Calculated properties

Within PET-OMat-S (machine-learned potential), Zn₆Ag₂Mg in C2/m, No. 12 (remark: doubtful: it relaxed to a cell whose proportions differ from the given one's by over 8%) is found to have a volume of the conventional unit cell of 289.4 Å³ and a number of formula units Z of 2.
ordered HgTe₀.₂₅S₀.₇₅ in Pmn2₁, No. 31 was studied in r2SCANh, where its unit cell volume (16 atoms) equals 446.6 Å³.
Mn₃LaF₁₅ in R3m, No. 160 was studied in PBE+U, where its unit cell volume (hexagonal axes) equals 811.7 Å³ and its number of formula units Z equals 3.
Within PBE+D3(BJ), Cu2SbI in P3m1 is found to have a unit cell volume of 307.8 Å³ and a number of formula units Z of 3.
Within DFT (r2SCAN), ZnPdTh₄ in I422, No. 97 is found to have a unit cell volume (12 atoms) of 319.3 Å³.
Bi₂SnBa in Cmcm, No. 63 was studied in PET-MAD-S 1.6 (machine-learned potential), where its cell volume (Z = 4) equals 567.2 Å³.
Co2Se2ICl in Pmm2 was studied in r2SCAN+rVV10, where its conventional cell volume (6 atoms) equals 128.5 Å³.
Within HSE06+D3, Cl in Fmmm is found to have a cell volume (8 atoms) of 271.9 Å³ and a volume per atom of 33.98 Å³.
ZrCrSi in I4/mmm was studied in DFT (r2SCAN), where its unit cell volume (Z = 4) equals 198.6 Å³.
AlB2-type uranium disilicide was studied in DFT (r2SCAN), where its unit cell volume (3 atoms) equals 55.35 Å³.
AlZn₂SrSi in I4mm, No. 107 was studied in DFT (r2SCAN), where its unit cell volume (Z = 2) equals 198.1 Å³.
Bi₂InPd₇Te₂ in I4/mmm, No. 139 was studied in DFT (r2SCAN), where its cell volume (Z = 2) equals 509.0 Å³ and its volume per atom equals 21.21 Å³.
Within SevenNet-l3i5+D3(BJ) (machine-learned potential), NbNaRb₂O₄ in I4̄2m, No. 121 is found to have a conventional cell volume of 335.4 Å³ and a number of formula units Z of 2.
Within HSE12, InFeHf₂ in P4/mmm, No. 123 is found to have a volume of the conventional unit cell (Z = 1) of 74.39 Å³.
Ta₄YbGe₄ in P1̄, No. 2 was studied in DFT (r2SCAN), where its cell volume V equals 311.4 Å³ and its number of formula units Z equals 2.
Within DFT (PBEsol), NiIrRu₂ in Pmm2, No. 25 is found to have a conventional cell volume of 51.44 Å³ and a number of formula units Z of 1.
Within DFT (PBEsol), Zr₆C₂N in P3̄1m, No. 162 is found to have a cell volume V of 148.6 Å³ and a number of atoms in the cell of 9.
ZnCuIr₂ in P4mm, No. 99 was studied in r2SCAN+rVV10, where its unit cell volume equals 53.11 Å³ and its number of formula units Z equals 1.
Within hybrid DFT (HSE06), La₂SbO₂ in I4/mmm, No. 139 is found to have a unit-cell volume of 229.2 Å³ and a number of atoms in the cell of 10.
Within PET-OMat-S (machine-learned potential), Mn6Ga2C in Fm-3m is found to have a cell volume (36 atoms) of 411.0 Å³.
Within DFT (PBEsol), rock-salt indium monoantimonide in Fm3̄m, No. 225 is found to have a volume of the unit cell of 219.7 Å³, a number of formula units Z of 4 and a volume per atom of 27.46 Å³.
GaInY₂Ge in Pmc2₁, No. 26 was studied in DFT (r2SCAN), where its unit cell volume equals 226.2 Å³ and its number of formula units Z equals 2.
GaRhHf₄ in P4/mmm, No. 123 was studied in DFT (PBEsol), where its unit-cell volume (6 atoms) equals 112.3 Å³ and its volume per atom equals 18.72 Å³.
Within r2SCAN+rVV10, ordered Ba₀.₂₅Sr₀.₇₅S in P4/mmm, No. 123 is found to have a unit-cell volume (8 atoms) of 229.6 Å³.